orthorhombic CoSnNbO$_6$ in Pnc2, #30; r2SCAN+U+rVV10; magnetic moment 0.00 μB/formula unit
TiAl3-type VPd$_3$; WC (remark: other calculations of this phase find no net moment); total magnetic moment 0.63 μB/formula unit
PtP3 in Im-3; r2SCAN meta-GGA; magnetic moment 0.00 μB/formula unit
tetragonal TbIrAl$_4$Si$_2$ in P4/mmm, #123; DFT (PBE) (remark: 4f moments left out); total magnetic moment 0.00 μB per formula unit
tetragonal CrNiRh in P4/mmm, #123; r2SCAN meta-GGA (remark: the magnetic order is undecided); magnetic moment per formula unit 1.65 μB
tetragonal MnNi$_2$Ga in P4/mmm, #123; r2SCAN+rVV10; net moment 4.73 μB/formula unit
rhombohedral Ag$_4$CrNi$_3$O$_8$ in R-3m, #166; PBE+U (remark: another spin order may be lower); magnetic moment 6.00 μB per formula unit
tetragonal silver iron disulfide in I-4, #82; r2SCAN+rVV10; total spin moment 0.00 μB/formula unit
Heusler Rh$_2$MnGe; r2SCAN meta-GGA; net magnetic moment 5.01 μB/formula unit
orthorhombic Ta$_3$CrO$_8$ in Immm, #71; DFT (PBE) (remark: another spin order may be lower); net moment 2.67 μB/formula unit
monoclinic Mn$_6$Ge$_5$ in C2/m, #12; r2SCAN meta-GGA; total spin moment 1.60 μB/formula unit
tetragonal SrNbO$_3$ in P4/mbm, #127; r2SCAN meta-GGA; magnetic moment 0.00 μB per formula unit
monoclinic Na$_3$ErI$_6$ in C2, #5; r2SCAN+rVV10 (remark: 4f moments left out); net moment per formula unit 0.00 μB
Y6O8(O2) in P21/m; r2SCAN meta-GGA; total magnetic moment per formula unit 0.00 μB
tetragonal BaNiN in P4$_2$/mmc, #131; DFT (PBEsol); magnetic moment per formula unit 0.00 μB
monoclinic Nb$_{10}$C$_7$ in C2/m, #12; r2SCAN meta-GGA; magnetic moment 0.00 μB per formula unit